Computed values

DFT (r2SCAN) gives a (1 0 1) slab of Zr-Al-Pb compound Zr5AlPb2 [#140] (top layer Zr, then Pb) a work function φ of 3.7 eV. DFT (r2SCAN) predicts that a (1 1 0) slab of Pd-Mn-In compound Pd2MnIn [#225] (top layer Pd2MnIn, then Pd2MnIn) has a work function φ of 4.4 eV. DFT (r2SCAN) gives a (1 1 0) slab of Sr-Ca-La-Ir compound SrCa2LaIr [#123] (top layer SrLaIr, then 2 Ca) a work function φ of 2.8 eV. HISS predicts that the (11-20) surface of Fe2Co2PtNi [P-3m1] (8.1 Å film) has a work function φ of 4.4 eV.